Task: estimate the r²SCAN+rVV10 result for BiInSeS2 (P21/m, #11).
Answer: mh* (DOS) 2.5 mₑ, effective DOS Nv (T = 300 K) 9.7e+19 cm^-3 and splitting of the top two valence bands 0.00 eV

Q: What does r²SCAN+rVV10 give for HgCd2Cl6 (C2/m, #12)?
A: The mh* (DOS) is 5.8 mₑ, the effective DOS Nv (T = 300 K) is 3.5e+20 cm^-3 and the splitting of the top two valence bands is 0.00 eV.

Q: What does r²SCAN+rVV10 give for UB2O6 (C2/c, #15)?
A: The mh* (DOS) is 6.3 mₑ, the effective DOS Nv (T = 300 K) is 3.9e+20 cm^-3 and the splitting of the top two valence bands is 0.00 eV.

Q: What does r²SCAN+U+rVV10 give for In2CrCl2F2 (P-1, #2)?
A: The mh* (DOS) is 18 mₑ, the effective DOS Nv (T = 300 K) is 1.8e+21 cm^-3 and the splitting between the top valence band and the next same-spin band is 0.60 eV.

Task: estimate the r²SCAN+rVV10 result for GdSbI6 (C2).
Answer: mh* (DOS) 2.6 mₑ, effective DOS Nv (T = 300 K) 1e+20 cm^-3, splitting between the top valence band and the next same-spin band 0.31 eV and absolute VBM↑–VBM↓ separation 0.02 eV

Q: What does r²SCAN+U+rVV10 give for GeV2Br6 (C2/m)?
A: The mh* (DOS) is 6.2 mₑ, the effective DOS Nv (T = 300 K) is 3.9e+20 cm^-3 and the splitting between the top valence band and the next same-spin band is 0.00 eV.

Q: What does r²SCAN+rVV10 give for C10H9NO6Zn (P-1, #2)?
A: The mh* (DOS) is 12 mₑ, the effective DOS Nv (T = 300 K) is 1e+21 cm^-3 and the splitting of the top two valence bands is 0.11 eV.

Task: estimate the r²SCAN+rVV10 result for TiSe3 (P21/m).
Answer: mh* (DOS) 1.5 mₑ, effective DOS Nv (T = 300 K) 4.7e+19 cm^-3 and splitting of the top two valence bands 0.00 eV